Mg<sub>2</sub>FeRh<sub>5</sub>B<sub>2</sub> (P4/mbm, #127) was studied in r2SCAN, where its G equals 99.7 GPa, its modulus of elasticity in tension equals 256 GPa, its Poisson's ratio equals 0.29, its density equals 8.42 g/cc, its bulk modulus of elasticity equals 199 GPa and its universal anisotropy factor A<sub>U</sub> equals 0.08.